GdMnGe in Pnma, no. 62 by DFT (r2SCAN) => formation energy per atom -0.68 eV atom⁻¹
Ca2Pd3AuAl4 in P-4m2 by DFT (r2SCAN) => formation energy per atom -0.76 eV atom⁻¹
AgPd₂Zn in Fm-3m, no. 225 by RPA@r²SCAN => formation energy per atom -0.34 eV atom⁻¹
BaPt₄B in Pnma, no. 62 by DFT (r2SCAN) => formation energy per atom -0.66 eV atom⁻¹